Simulation summary

Imma SiB3(010) on F-43m LiAlGe(110) by r2SCAN+rVV10 -> work of interfacial separation 2.18 J m-2, minimum atom–atom distance between film and substrate 2.08 Å, interface dipole potential 2.06 eV